DFT results

formula	symmetry	functional	result
Cu3PSe3S	Cm	r2SCAN	ν of the strongest IR band 408 cm-1; integrated molar absorption coefficient of the strongest IR band 433 km/mol; sum of IR intensities 1225 km/mol; ω_LO,max 422 cm-1
ScMgZrAl	F-43m	r2SCAN	average volume per atom 20.4 Å^3/atom